Computed values

Compound & Symmetry & Case & Method & Remark & Result \\
\hline
F$_5$O$_2$Pb$_2$V & No. 2 & - & DFT (r2SCAN) & - & one-dimensional rms displacement of Pb atoms at 298 K 0.119 Å; one-dimensional rms displacement of V atoms at 298 K 0.103 Å; one-dimensional rms displacement of O atoms at 298 K 0.140 Å; one-dimensional rms displacement of F atoms at 298 K 0.134 Å \\
N$_5$Nb$_4$ & No. 87 & ε$_{biax}$ = +0.8% in the (001) plane & HSEsol & - & computed band gap E$_g$ 0.0 eV \\
GdSi$_2$ on an InP (001) substrate & - & - & r2SCAN with HSE06 band edges & this method failed its lab check; 4f levels left out & barrier height Φ$_{Bn}$ 0.25 eV; barrier height Φ$_{Bp}$ 1.08 eV \\
ordered Sn$_{0.1}$Ge$_{0.3}$Si$_{0.6}$ & No. 119 & - & DFT (PBEsol) & - & cell volume per atom 22 Å3/atom \\
Ta3Nb2VC6 & C2/m & - & BEEF-vdW & - & N(E) within ~0.4 eV of E$_F$ 0.419 states/eV per atom \\
Ga$_2$Ge$_2$In & No. 139 & - & DFT (r2SCAN) & - & average In Bader charge 0.44 e; average Ga Bader charge 0.20 e; average Ge Bader charge -0.42 e \\
GeS$_7$Sb$_4$ & No. 11 & N$_\text{S}$, crystallographic site 2e, x/a = 0.26, y/b = 0.25, z/c = 0.46 & r2SCAN+rVV10 with HSE06 band edges & - & ε(+/-) − E$_v$ 0.52 eV; E$_c$ − ε(+/-) 1.11 eV \\
IInTe & No. 156 & - & r2SCAN+rVV10 & - & E$_f$ -0.5 eV atom⁻¹ \\
La5O2NS4 & C2/m & O vacancy, site 4i at 0.5 0 0.09 & r2SCAN with HSE06 band edges & further charges may be stable & number of unpaired electrons in the +2 charge state 0.00; number of unpaired electrons in the +1 charge state 1; number of unpaired electrons in the 0 charge state 0.00 \\
CeTe$_4$Tl$_4$ & No. 12 & - & hybrid DFT (HSE06) & - & computed minimum vertical gap between the valence and conduction bands 1.17 eV; computed band gap in the presence of spin-orbit coupling 0.65 eV; computed minimum direct band gap with spin-orbit coupling 0.95 eV \\
zinc tantalate & No. 136 & V$_\text{O}$, defect at 4f (0.31, 0.31, 0), synthesis conditions under which it forms most readily & r2SCAN with HSE06 band edges & further charges may be stable & defect formation energy at mid-gap 0.08 eV \\
molybdic oxide & No. 176 & H$_\text{i}$, chemical potential limit: equilibrium with host decomposition phases & r2SCAN with HSE06 band edges & - & ΔE$_f$(q = +1) with the Fermi energy at the VBM -1.77 eV; ΔE$_f$(q = 0) with the Fermi energy at the VBM 1.53 eV \\
KNaPt(CN)$_4$·3H$_2$O & No. 9 & - & hybrid DFT (HSE06) & - & computed band gap E$_g$ 1.9 eV \\
L21 AlNbNi$_2$ & - & - & DFT (r2SCAN) & - & E$_f$ -0.5 eV atom⁻¹ \\
BLaN$_2$ & No. 2 & (001) slab, outermost layer LaN, subsurface N & DFT (r2SCAN) & - & surface energy 1.5 J/m² \\
Y2RuCo3 & R-3m & on the lattice of Sc2RuCo3 & hybrid DFT (HSE06) & doubtful; without LO-TO splitting & ω$_{max}$(Γ) 314 1/cm \\